Computed values

At the r²SCAN+rVV10 level, orthorhombic C8H18ClLiN2O4 in Fdd2, No. 43 shows a molar heat capacity at constant volume at 50 K of 78 J/(mol K), a molar heat capacity at constant volume at 100 K of 150 J/(mol K), a molar heat capacity at constant volume at 200 K of 241 J/(mol K), a molar heat capacity at constant volume at 298 K of 309 J/(mol K), a molar heat capacity at constant volume at 600 K of 496 J/(mol K) and a molar heat capacity at constant volume at 1000 K of 636 J/(mol K). According to r²SCAN+rVV10, orthorhombic Ag2GeTe2Se in Cmc2_1, No. 36 has a molar heat capacity at constant volume at 50 K of 75.6 J/(mol K), a molar heat capacity at constant volume at 100 K of 117.0 J/(mol K), a molar heat capacity at constant volume at 200 K of 139.2 J/(mol K), a molar heat capacity at constant volume at 298 K of 144.6 J/(mol K), a molar heat capacity at constant volume at 600 K of 148.2 J/(mol K) and a molar heat capacity at constant volume at 1000 K of 149.4 J/(mol K). At the DFT-r2SCAN level, rhombohedral CaLaNS in R3m, No. 160 shows a molar heat capacity at constant volume at 50 K of 19.6 J/(mol K), a molar heat capacity at constant volume at 100 K of 51.2 J/(mol K), a molar heat capacity at constant volume at 200 K of 80.4 J/(mol K), a molar heat capacity at constant volume at 298 K of 90.0 J/(mol K), a molar heat capacity at constant volume at 600 K of 97.2 J/(mol K) and a molar heat capacity at constant volume at 1000 K of 98.8 J/(mol K). At the DFT-r2SCAN level, CaO in P63/mmc shows a molar heat capacity at constant volume at 50 K of 3.8 J/(mol K), a molar heat capacity at constant volume at 100 K of 15.6 J/(mol K), a molar heat capacity at constant volume at 200 K of 33.8 J/(mol K), a molar heat capacity at constant volume at 298 K of 41.4 J/(mol K), a molar heat capacity at constant volume at 600 K of 47.6 J/(mol K) and a molar heat capacity at constant volume at 1000 K of 49.0 J/(mol K). Measurements on CaO (lime, Fm-3m) find a heat capacity of 42.8 J/(mol K) (298 K). At the r²SCAN+rVV10 level, rhombohedral germanium arsenide (GeAs) in R3m, No. 160 shows a molar heat capacity at constant volume at 50 K of 15.0 J/(mol K), a molar heat capacity at constant volume at 100 K of 29.6 J/(mol K), a molar heat capacity at constant volume at 200 K of 42.6 J/(mol K), a molar heat capacity at constant volume at 298 K of 46.2 J/(mol K), a molar heat capacity at constant volume at 600 K of 49.0 J/(mol K) and a molar heat capacity at constant volume at 1000 K of 49.6 J/(mol K). At the DFT-r2SCAN level, NaInW2O8 in P2/c shows a molar heat capacity at constant volume at 50 K of 37 J/(mol K), a molar heat capacity at constant volume at 100 K of 98 J/(mol K), a molar heat capacity at constant volume at 200 K of 179 J/(mol K), a molar heat capacity at constant volume at 298 K of 223 J/(mol K), a molar heat capacity at constant volume at 600 K of 274 J/(mol K) and a molar heat capacity at constant volume at 1000 K of 289 J/(mol K). At the DFT-r2SCAN level, tetragonal Nb5Ge3 shows a molar heat capacity at constant volume at 50 K of 40.8 J/(mol K), a molar heat capacity at constant volume at 100 K of 115.2 J/(mol K), a molar heat capacity at constant volume at 200 K of 171.2 J/(mol K), a molar heat capacity at constant volume at 298 K of 185.6 J/(mol K), a molar heat capacity at constant volume at 600 K of 196.0 J/(mol K) and a molar heat capacity at constant volume at 1000 K of 198.4 J/(mol K). At the DFT-r2SCAN level, rhombohedral silver titanium phosphate (AgTi2(PO4)3) in R-3c, No. 167 shows a molar heat capacity at constant volume at 50 K of 58 J/(mol K), a molar heat capacity at constant volume at 100 K of 126 J/(mol K), a molar heat capacity at constant volume at 200 K of 232 J/(mol K), a molar heat capacity at constant volume at 298 K of 297 J/(mol K), a molar heat capacity at constant volume at 600 K of 389 J/(mol K) and a molar heat capacity at constant volume at 1000 K of 425 J/(mol K). At the r²SCAN+rVV10 level, Sb2AsSe2 in C2/m shows a molar heat capacity at constant volume at 50 K of 55.5 J/(mol K), a molar heat capacity at constant volume at 100 K of 94.0 J/(mol K), a molar heat capacity at constant volume at 200 K of 115.0 J/(mol K), a molar heat capacity at constant volume at 298 K of 120.0 J/(mol K), a molar heat capacity at constant volume at 600 K of 123.5 J/(mol K) and a molar heat capacity at constant volume at 1000 K of 124.5 J/(mol K). At the DFT-r2SCAN level, tetragonal PrSF in P4/nmm, No. 129 shows a molar heat capacity at constant volume at 50 K of 13.8 J/(mol K), a molar heat capacity at constant volume at 100 K of 38.4 J/(mol K), a molar heat capacity at constant volume at 200 K of 61.2 J/(mol K), a molar heat capacity at constant volume at 298 K of 68.1 J/(mol K), a molar heat capacity at constant volume at 600 K of 73.2 J/(mol K) and a molar heat capacity at constant volume at 1000 K of 74.1 J/(mol K). According to DFT-r2SCAN, orthorhombic Ca3Al2As4 in Pnnm, No. 58 has a molar heat capacity at constant volume at 50 K of 54.9 J/(mol K), a molar heat capacity at constant volume at 100 K of 130.5 J/(mol K), a molar heat capacity at constant volume at 200 K of 190.8 J/(mol K), a molar heat capacity at constant volume at 298 K of 207.9 J/(mol K), a molar heat capacity at constant volume at 600 K of 220.5 J/(mol K) and a molar heat capacity at constant volume at 1000 K of 223.2 J/(mol K). At the DFT-r2SCAN level, cubic CoPt7 in Fm-3m, No. 225 shows a molar heat capacity at constant volume at 50 K of 80.8 J/(mol K), a molar heat capacity at constant volume at 100 K of 151.2 J/(mol K), a molar heat capacity at constant volume at 200 K of 185.6 J/(mol K), a molar heat capacity at constant volume at 298 K of 192.8 J/(mol K), a molar heat capacity at constant volume at 600 K of 197.6 J/(mol K) and a molar heat capacity at constant volume at 1000 K of 199.2 J/(mol K). According to r²SCAN+U, tetragonal potassium manganese trifluoride (KMnF3) in I4/mcm, No. 140 has a molar heat capacity at constant volume at 50 K of 33.0 J/(mol K), a molar heat capacity at constant volume at 100 K of 70.5 J/(mol K), a molar heat capacity at constant volume at 200 K of 102.0 J/(mol K), a molar heat capacity at constant volume at 298 K of 113.0 J/(mol K), a molar heat capacity at constant volume at 600 K of 121.5 J/(mol K) and a molar heat capacity at constant volume at 1000 K of 123.5 J/(mol K). Measurements on KMnF3 (cubic perovskite, Pm-3m) find a heat capacity of 115.1 J/(mol K) (298 K). According to DFT-r2SCAN, Ta5W3 in P4/mmm has a molar heat capacity at constant volume at 50 K of 63.2 J/(mol K), a molar heat capacity at constant volume at 100 K of 141.6 J/(mol K), a molar heat capacity at constant volume at 200 K of 182.4 J/(mol K), a molar heat capacity at constant volume at 298 K of 191.2 J/(mol K), a molar heat capacity at constant volume at 600 K of 197.6 J/(mol K) and a molar heat capacity at constant volume at 1000 K of 199.2 J/(mol K). At the r²SCAN+rVV10 level, tetragonal Cu2InGaTe4 in I-4, No. 82 shows a molar heat capacity at constant volume at 50 K of 85.6 J/(mol K), a molar heat capacity at constant volume at 100 K of 149.6 J/(mol K), a molar heat capacity at constant volume at 200 K of 184.0 J/(mol K), a molar heat capacity at constant volume at 298 K of 192.8 J/(mol K), a molar heat capacity at constant volume at 600 K of 197.6 J/(mol K) and a molar heat capacity at constant volume at 1000 K of 199.2 J/(mol K). According to r²SCAN+rVV10, orthorhombic Sr2MnGaTe5 in Cmc2_1, No. 36 has a molar heat capacity at constant volume at 50 K of 117.0 J/(mol K), a molar heat capacity at constant volume at 100 K of 180.9 J/(mol K), a molar heat capacity at constant volume at 200 K of 211.5 J/(mol K), a molar heat capacity at constant volume at 298 K of 218.7 J/(mol K), a molar heat capacity at constant volume at 600 K of 223.2 J/(mol K) and a molar heat capacity at constant volume at 1000 K of 224.1 J/(mol K). According to DFT-r2SCAN, rhombohedral MnIrS3 in R-3, No. 148 has a molar heat capacity at constant volume at 50 K of 22.0 J/(mol K), a molar heat capacity at constant volume at 100 K of 58.0 J/(mol K), a molar heat capacity at constant volume at 200 K of 97.5 J/(mol K), a molar heat capacity at constant volume at 298 K of 111.0 J/(mol K), a molar heat capacity at constant volume at 600 K of 121.0 J/(mol K) and a molar heat capacity at constant volume at 1000 K of 123.5 J/(mol K). According to r²SCAN+rVV10, Sr3AlP3 in Pnma has a molar heat capacity at constant volume at 50 K of 44.8 J/(mol K), a molar heat capacity at constant volume at 100 K of 100.8 J/(mol K), a molar heat capacity at constant volume at 200 K of 147.0 J/(mol K), a molar heat capacity at constant volume at 298 K of 161.0 J/(mol K), a molar heat capacity at constant volume at 600 K of 170.8 J/(mol K) and a molar heat capacity at constant volume at 1000 K of 173.6 J/(mol K). At the r²SCAN+rVV10 level, monoclinic ordered Hf0.5Ti0.5S3 in Pm, No. 6 shows a molar heat capacity at constant volume at 50 K of 17.2 J/(mol K), a molar heat capacity at constant volume at 100 K of 46.0 J/(mol K), a molar heat capacity at constant volume at 200 K of 76.8 J/(mol K), a molar heat capacity at constant volume at 298 K of 87.6 J/(mol K), a molar heat capacity at constant volume at 600 K of 96.4 J/(mol K) and a molar heat capacity at constant volume at 1000 K of 98.4 J/(mol K). At the DFT-r2SCAN level, triclinic Mg2Ta2O7 in P-1, No. 2 shows a molar heat capacity at constant volume at 50 K of 32 J/(mol K), a molar heat capacity at constant volume at 100 K of 81 J/(mol K), a molar heat capacity at constant volume at 200 K of 158 J/(mol K), a molar heat capacity at constant volume at 298 K of 202 J/(mol K), a molar heat capacity at constant volume at 600 K of 251 J/(mol K) and a molar heat capacity at constant volume at 1000 K of 265 J/(mol K). At the DFT-r2SCAN level, cubic Cu3CrSe4 in P-43m, No. 215 shows a molar heat capacity at constant volume at 50 K of 64.0 J/(mol K), a molar heat capacity at constant volume at 100 K of 128.8 J/(mol K), a molar heat capacity at constant volume at 200 K of 175.2 J/(mol K), a molar heat capacity at constant volume at 298 K of 187.2 J/(mol K), a molar heat capacity at constant volume at 600 K of 196.8 J/(mol K) and a molar heat capacity at constant volume at 1000 K of 198.4 J/(mol K). According to r²SCAN+U, MnInVF6 in C2 has a molar heat capacity at constant volume at 50 K of 62.1 J/(mol K), a molar heat capacity at constant volume at 100 K of 110.7 J/(mol K), a molar heat capacity at constant volume at 200 K of 170.1 J/(mol K), a molar heat capacity at constant volume at 298 K of 195.3 J/(mol K), a molar heat capacity at constant volume at 600 K of 216.0 J/(mol K) and a molar heat capacity at constant volume at 1000 K of 221.4 J/(mol K). According to r²SCAN+U, monoclinic MgMnGe2O6 in C2/c, No. 15 has a molar heat capacity at constant volume at 50 K of 20 J/(mol K), a molar heat capacity at constant volume at 100 K of 70 J/(mol K), a molar heat capacity at constant volume at 200 K of 143 J/(mol K), a molar heat capacity at constant volume at 298 K of 183 J/(mol K), a molar heat capacity at constant volume at 600 K of 228 J/(mol K) and a molar heat capacity at constant volume at 1000 K of 241 J/(mol K). According to DFT-r2SCAN, monoclinic CaTa2O3(PO4)2 in C2/c, No. 15 has a molar heat capacity at constant volume at 50 K of 40 J/(mol K), a molar heat capacity at constant volume at 100 K of 112 J/(mol K), a molar heat capacity at constant volume at 200 K of 213 J/(mol K), a molar heat capacity at constant volume at 298 K of 272 J/(mol K), a molar heat capacity at constant volume at 600 K of 350 J/(mol K) and a molar heat capacity at constant volume at 1000 K of 379 J/(mol K). At the DFT-r2SCAN level, tetragonal Mn5B3 in I4/mcm, No. 140 shows a molar heat capacity at constant volume at 50 K of 9.6 J/(mol K), a molar heat capacity at constant volume at 100 K of 51.2 J/(mol K), a molar heat capacity at constant volume at 200 K of 118.4 J/(mol K), a molar heat capacity at constant volume at 298 K of 152.0 J/(mol K), a molar heat capacity at constant volume at 600 K of 184.8 J/(mol K) and a molar heat capacity at constant volume at 1000 K of 194.4 J/(mol K). According to DFT-r2SCAN, Na4Hf2Ge3O12 in R-3c has a molar heat capacity at constant volume at 50 K of 94 J/(mol K), a molar heat capacity at constant volume at 100 K of 212 J/(mol K), a molar heat capacity at constant volume at 200 K of 344 J/(mol K), a molar heat capacity at constant volume at 298 K of 410 J/(mol K), a molar heat capacity at constant volume at 600 K of 485 J/(mol K) and a molar heat capacity at constant volume at 1000 K of 508 J/(mol K). At the r²SCAN+U level, orthorhombic CuFeO(PO4) in Pnma, No. 62 shows a molar heat capacity at constant volume at 50 K of 17.6 J/(mol K), a molar heat capacity at constant volume at 100 K of 54.4 J/(mol K), a molar heat capacity at constant volume at 200 K of 107.2 J/(mol K), a molar heat capacity at constant volume at 298 K of 137.6 J/(mol K), a molar heat capacity at constant volume at 600 K of 176.8 J/(mol K) and a molar heat capacity at constant volume at 1000 K of 190.4 J/(mol K). According to r²SCAN+rVV10, C8H9F8N4NiSb in P4/nmm has a molar heat capacity at constant volume at 50 K of 87 J/(mol K), a molar heat capacity at constant volume at 100 K of 180 J/(mol K), a molar heat capacity at constant volume at 200 K of 294 J/(mol K), a molar heat capacity at constant volume at 298 K of 375 J/(mol K), a molar heat capacity at constant volume at 600 K of 549 J/(mol K) and a molar heat capacity at constant volume at 1000 K of 648 J/(mol K). At the r²SCAN+rVV10 level, monoclinic Cu2CdGeTe2Se2 in C2, No. 5 shows a molar heat capacity at constant volume at 50 K of 81.6 J/(mol K), a molar heat capacity at constant volume at 100 K of 144.8 J/(mol K), a molar heat capacity at constant volume at 200 K of 182.4 J/(mol K), a molar heat capacity at constant volume at 298 K of 191.2 J/(mol K), a molar heat capacity at constant volume at 600 K of 197.6 J/(mol K) and a molar heat capacity at constant volume at 1000 K of 198.4 J/(mol K). According to DFT-r2SCAN, orthorhombic strontium indate (SrIn2O4) in Pnma, No. 62 has a molar heat capacity at constant volume at 50 K of 23.1 J/(mol K), a molar heat capacity at constant volume at 100 K of 64.4 J/(mol K), a molar heat capacity at constant volume at 200 K of 119.0 J/(mol K), a molar heat capacity at constant volume at 298 K of 144.2 J/(mol K), a molar heat capacity at constant volume at 600 K of 165.9 J/(mol K) and a molar heat capacity at constant volume at 1000 K of 171.5 J/(mol K). At the r²SCAN+rVV10 level, Tl2GeSe3 in P-1 shows a molar heat capacity at constant volume at 50 K of 87.6 J/(mol K), a molar heat capacity at constant volume at 100 K of 118.8 J/(mol K), a molar heat capacity at constant volume at 200 K of 139.2 J/(mol K), a molar heat capacity at constant volume at 298 K of 144.6 J/(mol K), a molar heat capacity at constant volume at 600 K of 148.2 J/(mol K) and a molar heat capacity at constant volume at 1000 K of 149.4 J/(mol K). According to DFT-r2SCAN, Hf5GaSn3 in P63/mcm has a molar heat capacity at constant volume at 50 K of 89.1 J/(mol K), a molar heat capacity at constant volume at 100 K of 166.5 J/(mol K), a molar heat capacity at constant volume at 200 K of 207.0 J/(mol K), a molar heat capacity at constant volume at 298 K of 216.0 J/(mol K), a molar heat capacity at constant volume at 600 K of 222.3 J/(mol K) and a molar heat capacity at constant volume at 1000 K of 224.1 J/(mol K).